{"compound": "FeNb3Se6", "space_group": "P6322", "method": "r²SCAN", "unit-cell volume [Å³]": 407.6, "number of atoms in the cell": 20}
{"compound": "2H-aluminium nitride", "method": "MEAM (force field)", "unit-cell volume (4 atoms) [Å³]": 41.76, "volume per atom [Å³]": 10.44}
{"compound": "AlCrLa2O6", "space_group": "P4/mmm", "method": "CHGNet 0.3.0 (machine-learned potential)", "remark": "not the ground state", "unit-cell volume (10 atoms) [Å³]": 116.0}
{"compound": "Pt3SSe5", "space_group": "P3m1", "method": "PBE+D3(BJ)", "unit-cell volume (9 atoms) [Å³]": 173.5, "volume per atom [Å³]": 19.27}
{"compound": "MnV2O5", "space_group": "Cmcm", "method": "r2SCAN+U", "unit-cell volume [Å³]": 422.1, "number of formula units Z": 4}
{"compound": "O6RuTi2", "space_group": "P2_1/c", "method": "r²SCAN", "unit-cell volume (18 atoms) [Å³]": 188.6}
{"compound": "S3Se2Zn5", "space_group": "R3m", "method": "Stillinger-Weber (force field)", "unit-cell volume (hexagonal axes) [Å³]": 630.5, "number of formula units Z": 3, "volume per atom [Å³]": 21.02}
{"compound": "Pt3Sc5", "space_group": "P6_3/mcm", "method": "r²SCAN", "unit-cell volume [Å³]": 310.6, "number of atoms in the cell": 16}